DFT results

ScYO3 [R-3] by DFT-PBEsol => cell volume (hexagonal axes) 384.6 Å³, number of formula units Z 6
ε-Ni3N by AM05 => unit cell volume 75.48 Å³, number of formula units Z 2, volume per atom 9.436 Å³
ordered Cd0.5Zn0.5S0.75Te0.125Se0.125 [Fmm2, orthorhombic] by PET-OMat-S (machine-learned potential) => unit cell volume 1573 Å³, number of atoms in the cell 64
CaNiPt2 [R-3m, rhombohedral] by DFT (r2SCAN) => cell volume V (hexagonal axes, Z = 9) 612.7 Å³
AlGeTe3 [Cmc21, orthorhombic] by rev-vdW-DF2 => volume of the unit cell 608.3 Å³, number of atoms in the cell 20, volume per atom 30.41 Å³
AuCu [Pmmn, orthorhombic] by AM05 (remark: doubtful: it relaxed to a cell whose proportions differ from the given one's by over 8%) => unit cell volume 57.16 Å³, number of atoms in the cell 4
orthorhombic CsSnBr3 by PET-OMAD-S+D3(BJ) (machine-learned potential) => conventional cell volume (Z = 4) 653.2 Å³
Ni4In7Sn [P-43m, cubic] by MACE-MPA-0 (machine-learned potential) => volume of the unit cell (Z = 1) 243.0 Å³
Al7P4Sb2As [P1, triclinic] by vdW-DF2 => cell volume 345.3 Å³, number of atoms in the cell 14, volume per atom 24.66 Å³
Sr4AsP [Cmcm, orthorhombic] by DFT (r2SCAN) => volume of the unit cell 768.0 Å³, number of formula units Z 4
PdPtNi2Si4 [Pm] by SevenNet-l3i5 (machine-learned potential) => cell volume V (Z = 1) 109.9 Å³, volume per atom 13.74 Å³
CrPt [Pmma, orthorhombic] by DFT (r2SCAN) (remark: not the ground state; doubtful) => cell volume 52.97 Å³, number of atoms in the cell 4
Nb3N [P-6m2, hexagonal] by PET-MAD-S 1.6 (machine-learned potential) => volume of the conventional unit cell 59.31 Å³, number of formula units Z 1
Nb2AlN [P63/mmc, hexagonal] by DFT-PBEsol => unit cell volume 109.9 Å³, number of formula units Z 2
In2PAs [P-4m2, tetragonal] by revTPSS => unit-cell volume 108.8 Å³, number of formula units Z 1
LaCuPb [P63mc] by DFT (r2SCAN) => cell volume 152.7 Å³, number of formula units Z 2
NpCo2Ge2 [I4/mmm, tetragonal] by DFT-PBEsol => unit-cell volume 152.0 Å³, number of atoms in the cell 10
Ni4Cu [I4/m, tetragonal] by EAM (force field) => unit-cell volume 110.8 Å³, number of atoms in the cell 10, volume per atom 11.08 Å³
ordered Ba0.5Sr0.5HfO3 [Fm-3m, cubic] by SevenNet-l3i5 (machine-learned potential) => cell volume V (40 atoms) 581.1 Å³, volume per atom 14.53 Å³
BaMgAsBr [P4/nmm, tetragonal] by r2SCAN+SOC => unit cell volume (Z = 2) 236.1 Å³
Cs2KCo3Se6 [C2/m, monoclinic] by hybrid DFT (HSE06) => cell volume V 550.3 Å³, number of atoms in the cell 24, volume per atom 22.93 Å³
MgGeSi2P4 [I-4, tetragonal] by DFT-PBE => unit cell volume 341.1 Å³, number of atoms in the cell 16
MgPbHg6Se8 [Pm, monoclinic] by DFT-PBEsol => volume of the unit cell (16 atoms) 475.5 Å³
Ca2TiMnO6 [Fm-3m, cubic] by DFT-PBEsol (remark: not the ground state) => cell volume (Z = 4) 429.6 Å³